{"formula": "antiperovskite BiMg₃N", "case": "O_N center, in the growth that favours it most", "xc": "r2SCAN with HSE06 band edges", "remark": "further charges may be stable", "formation energy with Fermi level in mid gap [eV]": 0.60}
{"formula": "Na14Mg2Te9", "sg": "P-3", "case": "Ca on Na's site, site 6g at 0.02 0.35 0.09, in the growth that favours it most", "xc": "r2SCAN+rVV10 with HSE06 band edges", "formation energy with Fermi level in mid gap [eV]": 0.14}
{"formula": "CdMgTe₂", "sg": "P3m1, no. 156", "case": "Li_Cd center, in the growth that favours it most", "xc": "r2SCAN+rVV10 with HSE06 band edges", "remark": "further charges may be stable", "formation energy with Fermi level in mid gap [eV]": 0.19}
{"formula": "Ag₂ZrSe₂O₆F₂", "sg": "Cmce, no. 64", "case": "Zr_Ag center, site 8d at 0.22 0 0, in equilibrium with the phases into which the crystal would decompose", "xc": "r2SCAN with HSE06 band edges", "remark": "further charges may be stable", "formation energy with Fermi level in mid gap [eV]": 3.66}